Computed values

Formula, Space group, Functional, Remark, Result
Mn2TcO6, P-31m, HSE06 hybrid DFT, -, volume of the unit cell (Z = 1) 85.86 Å³; volume per atom 9.540 Å³
Cu4InGaAl2S8, #38, HSE06 hybrid DFT, -, cell volume V (32 atoms) 618.1 Å³
Ca3Cu2, Immm, HSE06 hybrid DFT, -, conventional cell volume (10 atoms) 283.6 Å³
CsCoCrCl6, #5, r2SCAN+U+rVV10, -, cell volume 520.7 Å³; number of formula units Z 2
TiTaCu2, #225, EAM (force field), -, unit cell volume 231.2 Å³; number of formula units Z 4
Sn2W2S3Se5, #6, rVV10, -, unit-cell volume 281.8 Å³; number of formula units Z 1
La2Ir2Zn3, #12, r2SCAN meta-GGA, -, volume of the conventional unit cell (Z = 2) 283.5 Å³
Pb3MgO, #221, MACE-MPA-0 (machine-learned potential), -, cell volume 127.6 Å³; number of atoms in the cell 5
SrMg2Pb2, #139, PET-MAD-S 1.6 (machine-learned potential), -, unit cell volume (10 atoms) 308.9 Å³; volume per atom 30.89 Å³
ZrRhAg2, I4/mmm, MS2, -, unit cell volume (8 atoms) 133.6 Å³; volume per atom 16.71 Å³
GaVS4, #65, DFT (PBEsol), -, cell volume 221.6 Å³; number of formula units Z 2
Bi4InTe7, #164, r2SCAN+rVV10, -, conventional cell volume 409.9 Å³; number of formula units Z 1; volume per atom 34.16 Å³
YSc2GaN4, R3m, PET-MAD-S 1.6 (machine-learned potential), -, cell volume V (hexagonal axes) 278.1 Å³; number of formula units Z 3; volume per atom 11.59 Å³
Ca2CdO3, #164, DFT (PBEsol), -, unit cell volume 79.62 Å³; number of atoms in the cell 6
ScSbO4, #14, DFT-LDA, -, volume of the conventional unit cell 137.0 Å³; number of formula units Z 2
InAl2Se3, C2/m, HSE06+D3, -, unit cell volume (Z = 4) 651.2 Å³; volume per atom 27.14 Å³
Cu2TlBSe4, #82, DFT-LDA, -, unit cell volume 319.0 Å³; number of formula units Z 2
SrMn2As2, P-3m1, HSE06 hybrid DFT, not the ground state; doubtful: it relaxed to a cell whose proportions differ from the given one's by over 8%, volume of the conventional unit cell 123.1 Å³; number of atoms in the cell 5
CdSnCl4, C2/m, DFT-LDA, -, unit-cell volume (12 atoms) 302.4 Å³; volume per atom 25.20 Å³
Ti3Au4, #139, r2SCAN meta-GGA, -, volume of the conventional unit cell 235.9 Å³; number of atoms in the cell 14; volume per atom 16.85 Å³
Cu4CoSn2S7, #5, DFT (PBEsol), not the ground state, unit cell volume 532.5 Å³; number of atoms in the cell 28
Na2HgBi, #63, SevenNet-0 (machine-learned potential), doubtful: it relaxed to a cell whose proportions differ from the given one's by over 8%, unit cell volume (16 atoms) 485.5 Å³
Mn2GeI6, #12, rVV10, -, unit cell volume (Z = 2) 625.0 Å³
AgCu4Al2, I4/mmm, PET-OMat-S (machine-learned potential), -, unit cell volume (Z = 2) 187.5 Å³; volume per atom 13.40 Å³
K2VO2(AsO4), #26, r2SCAN meta-GGA, -, volume of the unit cell (Z = 2) 309.4 Å³
MoPt4, #87, PET-MAD-S 1.6 (machine-learned potential), -, cell volume 152.2 Å³; number of atoms in the cell 10; volume per atom 15.22 Å³
Zn3S2Te, P63mc, Stillinger-Weber (force field), -, volume of the conventional unit cell (12 atoms) 274.6 Å³
RaSrS2, #166, r2SCAN+D3(BJ), -, cell volume V (hexagonal axes) 375.0 Å³; number of formula units Z 3
In2O3, #148, SevenNet-0 (machine-learned potential), -, "unit-cell volume (hexagonal axes, 30 atoms) 422.2 Å³; volume per atom 14.07 Å³"
La3Sc4Ga4, #71, r2SCAN meta-GGA, -, volume of the conventional unit cell (22 atoms) 555.1 Å³; volume per atom 25.23 Å³
SrTlAlSe4, #125, r2SCAN meta-GGA, -, unit-cell volume 416.5 Å³; number of atoms in the cell 14
monazite-type SrCrO4, -, DFT (PBEsol), -, volume of the conventional unit cell (24 atoms) 339.4 Å³